Simulation summary

At the AFQMC on cohesion (against r2SCAN+rVV10) level, hexagonal beryllium nitride shows a change in cohesive energy on going from DFT to auxiliary-field QMC of -0.23 eV/atom.